At the the Bethe-Salpeter equation (on r2SCAN's bands) level, hexagonal NH4F shows an Eb^BSE (lowest singlet exciton) of 2.111 eV, a first bright exciton energy above S1 of 116 meV, a total oscillator strength of the first bright excitonic transition of 1.99 per nm³ and a ΔEST of 196.8 meV. According to the Bethe-Salpeter equation (on r2SCAN's bands), F8 H4 K2 Pd1 (P-1, triclinic) has an Eb^BSE (lowest singlet exciton) of 4.875 eV, an energy spacing from the lowest singlet exciton (S1) to the first nondark one of 3916 meV and a ΔEST of 693.1 meV.